Bi₂SrO₆ [P-31m, trigonal] by r²SCAN => unit cell volume (9 atoms) 144.5 Å³, volume per atom 16.05 Å³
YPbCl₅ [Cc, monoclinic] by r²SCAN+rVV10 => cell volume V 678.7 Å³, number of formula units Z 4
MoNiSb₂ [P6₃/mmc, hexagonal] by r²SCAN => volume of the unit cell 149.3 Å³, number of atoms in the cell 8
PtCo₂Sc [P4mm, tetragonal] by r²SCAN => cell volume V (60 atoms) 865.2 Å³
P2Se3 [P-3m1] by r²SCAN+D4 => cell volume V 105.6 Å³, number of atoms in the cell 5, volume per atom 21.12 Å³
Ti12FeCo3 [C2/m] by r²SCAN => conventional cell volume (Z = 2) 474.1 Å³
FeLiSe₂ [I-42d, tetragonal] by r²SCAN+rVV10 => volume of the unit cell 362.2 Å³, number of formula units Z 4
Al₃Ga₂InP₆ [P31m, trigonal] by GFN1-xTB (tight binding) => unit cell volume (12 atoms) 268.8 Å³
Ga4Ge4TeS3 [Pm] by LDA => unit cell volume 278.6 Å³, number of formula units Z 1, volume per atom 23.22 Å³
CsCdNO₃Br₂ [P6₃/mmc, hexagonal] by r²SCAN+rVV10 => conventional cell volume 412.3 Å³, number of formula units Z 2
LuSBr [Pmmn, orthorhombic] by HSE06+D3 => unit cell volume (Z = 2) 161.5 Å³, volume per atom 26.91 Å³
Cd2MgZnS2Se2 [Pm] by r²SCAN+D3(BJ) => unit cell volume (8 atoms) 195.5 Å³
MgBaLi₃ [Cmcm, orthorhombic] by r²SCAN+rVV10 => cell volume (Z = 4) 597.4 Å³
CsTaOBr4 [C2] by r²SCAN => unit cell volume 434.7 Å³, number of formula units Z 2
Hf2MnGa6 [C2/m] by r²SCAN => volume of the conventional unit cell (Z = 2) 300.1 Å³
Al₅In₂As₇ [I-4m2, tetragonal] by r²SCAN => conventional cell volume (Z = 2) 681.8 Å³